Calculated properties

r2SCAN meta-GGA predicts that Na6TeSeH2 (Fm-3m) has a unit cell volume of 786.7 Å³ and a number of atoms in the cell of 40.